Calculated properties

formula & symmetry & system & method & calculated band gap [eV] & experiment \\
\hline
cubic Au1 H3 Nb3 & #223 & - & DFT-r2SCAN & 0.0 & - \\
orthorhombic silicon nitride imide & #36 & - & G0W0 with spin-orbit coupling & 7.5 & - \\
rock-salt strontium sulfide & #225 & sheared by +4.5% between the [001] and [110] axes & PBE+D3 & 2.4 & unstrained SrS (Fm-3m): band gap = 4.1 eV (298 K) \\
TlHgF3 & Pm-3m & - & DD-r2SCANH with spin-orbit coupling & 4.8 & - \\